monoclinic CoCr2Te4 [C2/m, #12]; r2SCAN+rVV10; total magnetic moment 7.46 μB per formula unit
Na2Sr2Hg [I4/mmm]; PBEsol; total magnetic moment per formula unit 0.00 μB